Q: What does vdW-DF-cx give for α-Fe$_{2}$O$_{3}$ (R-3c)?
A: The net spin moment is 1.45 μB per atom.
In the lab, Fe2O3 (R-3c) shows a saturation moment per atom of 0.002 μB (α (hematite), in a saturating field, along perpendicular to [111], weak ferromagnetic moment of canted antiferromagnet).

Task: estimate the DFT-r2SCAN result for La8Co4Au (C2/m).
Answer: net spin moment 0.00 μB per atom

Task: estimate the DFT-PBEsol result for Sr$_{2}$FeWO$_{6}$ (Fm-3m) (antiferromagnetic order between adjacent (001) planes).
Answer: net spin moment 0.00 μB per atom

Task: estimate the r²SCAN+U result for LiSrNiF6 (P-31c).
Answer: net spin moment 0.00 μB per atom

Task: estimate the r²SCAN+U result for PdV$_{2}$O$_{6}$ (P-1).
Answer: net spin moment 0.00 μB per atom

Task: estimate the DFT-r2SCAN result for NiHf2S4 (C2/m).
Answer: net spin moment 0.00 μB per atom

Task: estimate the r²SCAN+rVV10 result for KReCl6 (F-43m).
Answer: net spin moment 0.25 μB per atom

Q: What does r²SCAN+rVV10 give for Ba$_{2}$SrGa (Cmcm)?
A: The net spin moment is 0.00 μB per atom.